- Ag5(PO4)Se [P4/nmm], holes: r2SCAN with spin–orbit coupling (remark: The undoped crystal's own electrons and holes change the coefficient by 10 μV/K or more up to 10¹⁸ per cm³ at 600 K and up to 10¹⁹ at 900 K, and the second set's often at heavier doping and lower temperature too. Those values hang on the gap, and on giving electrons and holes the same relaxation time. r2SCAN usually makes a gap too narrow. HSE06 gives these bands a gap of 1.34 eV) Seebeck coefficient at 300 K (doping 1e+18 per cm³) 572 μV/K, Seebeck coefficient at 300 K (doping 1e+19 per cm³) 375 μV/K, Seebeck coefficient at 300 K (doping 1e+20 per cm³) 189 μV/K, Seebeck coefficient at 300 K (doping 1e+21 per cm³) 62 μV/K
- CdGa4Sb4S [R3m], at T = 600 K: r2SCAN+rVV10 frequency below which heat is carried in 100 nm grains (50%) 55 cm-1, frequency below which heat is carried in 100 nm grains (90%) 105 cm-1